First-principles data

At the DFT-r2SCAN level, Heusler Co$_{2}$MnTi (space group Fm$\bar{3}$m) shows a μ_0M_s of 1.17 T and an electron spin polarisation at ε$_{F}$ of 84 %.

At the r²SCAN+U level, Cu$_{2}$EuGe$_{2}$ (space group I4/mmm) shows a mean Eu spin moment together with the spin it induces in its surroundings of 7.01 μ_B.

According to DFT-r2SCAN, ZrBaAs$_{2}$ (space group R$\bar{3}$m) has a volumetric mass density of 5.82 g/cm^3, an energy relative to competing phases of -14 meV atom⁻¹, a cohesive energy of 4.70 eV/atom and a density of states at the Fermi energy of 0.12 per eV per atom.

According to r²SCAN+SOC, holes in Rh$_{2}$S$_{3}$ (space group Pbcn) (remark: The undoped crystal's own electrons and holes change the coefficient by 10 μV/K or more up to 10¹⁹ per cm³ at 600 K and up to 10²⁰ at 900 K, and the second set's often at heavier doping and lower temperature too. Those values hang on the gap, and on giving electrons and holes the same relaxation time. r2SCAN usually makes a gap too narrow) has a 600 K Seebeck coefficient when doped to 1e+18 carriers per cubic centimeter of 192 μV/K, a 600 K Seebeck coefficient when doped to 1e+19 carriers per cubic centimeter of 371 μV/K, a 600 K Seebeck coefficient when doped to 1e+20 carriers per cubic centimeter of 219 μV/K and a 600 K Seebeck coefficient when doped to 1e+21 carriers per cubic centimeter of 126 μV/K.